Computed values

compound	symmetry	functional	result	measured
yttrium tetraboride	#127	r²SCAN	r2SCAN full-QHA average linear CTE at 300 K 5.6 10⁻⁶/K; r²SCAN fraction of the positive part of CTE(300 K) compensated by modes with γi < 0 0.00 %	linear thermal expansion coefficient = 7.68 10⁻⁶/K (293 to 1273 K)
Eu2Ag6Zn3In8	R-3m	r²SCAN	r2SCAN full-QHA average linear CTE at 300 K 29.4 10⁻⁶/K; r²SCAN fraction of the positive part of CTE(300 K) compensated by modes with γi < 0 0.00 %; Young's modulus times the square of the r2SCAN mean linear thermal expansion coefficient at 300 K 46.3 J/(m³ K²)	-